{"formula": "CaThTa2O8", "sg": "C2", "xc": "r2SCAN", "total spin moment [μB/formula unit]": 0.00}
{"formula": "Cu3MnSe4", "sg": "I-42m", "xc": "r2SCAN", "total spin moment [μB/formula unit]": 2.14}
{"formula": "CoVO4", "sg": "I41md", "xc": "r2SCAN+U", "total spin moment [μB/formula unit]": 0.00}
{"formula": "NbRuCoAl", "sg": "Pmmm", "xc": "r2SCAN", "remark": "another spin order may be lower", "total spin moment [μB/formula unit]": 1.04}
{"formula": "MgAl2GeN4", "sg": "I-42m", "xc": "r2SCAN", "total spin moment [μB/formula unit]": 0.00}
{"formula": "ScBi2FeO6", "sg": "R3", "xc": "rSCAN", "remark": "another spin order may be lower", "total spin moment [μB/formula unit]": 5.0}
{"formula": "Li2MnZnP2", "sg": "P4/nmm", "xc": "r2SCAN+rVV10", "total spin moment [μB/formula unit]": 0.00}
{"formula": "IrInSb", "sg": "F-43m", "xc": "r2SCAN", "total spin moment [μB/formula unit]": 0.00}
{"formula": "Ba4Zr4Al14Te", "sg": "P4/mmm", "xc": "r2SCAN", "remark": "the magnetic order is undecided", "total spin moment [μB/formula unit]": 0.48}
{"formula": "CaAl2Si6O16", "sg": "P1", "xc": "r2SCAN", "total spin moment [μB/formula unit]": 0.00}
{"formula": "Ti2Ga", "sg": "P63/mmc", "xc": "LAK", "total spin moment [μB/formula unit]": 0.73}
{"formula": "Mn3Cu4Si", "sg": "R-3m", "xc": "r2SCAN", "total spin moment [μB/formula unit]": 0.00}